| Crystal | Space group | Method | Remark | Magnetic moment [μB/formula unit] |
|---|---|---|---|---|
| Zn2TeSe | P-4m2 | HSEsol | - | 0.00 |
| CdI2-type MnO2 | - | rVV10 | - | 3.0 |
| SnSe2 | Fdd2 | HSE06+D3 | - | 0.00 |
| NbZrAs | Pnma, No. 62 | DFT (r2SCAN) | - | 0.00 |
| AlFeAgF6 | P42nm, No. 102 | PBE+U | another spin order may be lower | 4.00 |
| V2PaLaO8 | I-4, No. 82 | DFT (r2SCAN) | - | 2.00 |
| Co2B | I4/mcm, No. 140 | DFT (r2SCAN) | - | 2.7 |
| MnTaMoIr | P42/mmc | rVV10 | another spin order may be lower | 3.10 |
| Ni2Co3Nb | P4/mmm, No. 123 | WC | another spin order may be lower | 5.33 |
| Cu2Fe2TeS3 | C2 | DFT (PBEsol) | - | 0.00 |
| TaRbTeO6 | P-31c, No. 163 | DFT (r2SCAN) | - | 0.00 |
| CdSb2O6 | P-31m | DFT (r2SCAN) | - | 0.00 |
| Hf2Ru4CdTe | I41/amd | DFT (PBEsol) | - | 0.00 |
| Fe5Co6Ga | Cmmm | SOGGA | another spin order may be lower | 23.19 |
| Pd2SeS | I4/mmm | r²SCAN+rVV10 | - | 0.00 |
| UGeTe | I4/mmm, No. 139 | r²SCAN+rVV10 | - | 0.00 |
| Zr2Hf5RbN8 | P-6m2, No. 187 | DFT (r2SCAN) | - | 0.00 |
| SrLi2SiO4 | P3121, No. 152 | DFT (r2SCAN) | - | 0.00 |
| Ta4Mn11O21 | P-3c1, No. 165 | r²SCAN+U | - | 0.00 |
| CdAs | I4/mmm, No. 139 | r²SCAN+rVV10 | - | 0.00 |
| Ag35Ac | P-6m2, No. 187 | DFT (r2SCAN) | - | 0.00 |
| NiPt2Co | Pmmm, No. 47 | optB88-vdW | - | 3.20 |
| ZrInI3 | P-31m, No. 162 | r²SCAN+rVV10 | - | 0.00 |
| TaTiSbO6 | Cc, No. 9 | DFT (r2SCAN) | - | 0.00 |